Simulation summary

Ga2AgBa8 (C2/m, monoclinic) was studied in r²SCAN, where its average local spin moment of gallium inside atom-centered spheres equals 0.04 μ_B.